formula & symmetry & functional & unscreened plasma energy of free electrons [eV] & least unscreened plasma energy over polarisations [eV] & lowest plasmon [eV] & plasmonic quality −ε1/ε2 at 633 nm & sunlight absorbed by an opaque piece [%] & daylight through a 10 nm film [%] \\
\hline
RhCa4Sr & Immm, no. 71 & r2SCAN & 3.12 & 2.72 & 8.22 & 1.0 & 36 & 57 \\